Zn3CuCa3 (C2/m); r2SCAN; mean Bader basin volume V_Bader of Ca 16.1 Å^3; mean Bader basin volume V_Bader of Cu 22.7 Å^3; mean Bader basin volume V_Bader of Zn 30.5 Å^3
NaAmC2O6 (Pmc21); r2SCAN; heat of formation -2.14 eV per atom
TcAg2F6 (P42/mnm); r2SCAN; net magnetic moment μ 0.33 μB per atom
trititanium pentoxide (Ti3O5) (C2/m), (001) surface, terminated by O over Ti; r2SCAN+U; surface energy σ 0.83 J/m²
RhNaRb2Br6 (P-3m1); DD-r2SCANH; theoretical E_g 4.52 eV
P41212 SiO2(100) with an I-42d AgInSe2(110) overlayer; r2SCAN+rVV10 with HSE06 band edges; valence band offset E_v(AgInSe2) − E_v(SiO2) 2.81 eV; conduction band offset E_c(AgInSe2) − E_c(SiO2) -3.87 eV
MoLa3O6 (R-3); r2SCAN+U; heat of formation -3.32 eV per atom
β′-molybdenum trioxide (P21/c); r2SCAN; lowest zone-center optical phonon frequency (negative if imaginary) 40.81 cm⁻¹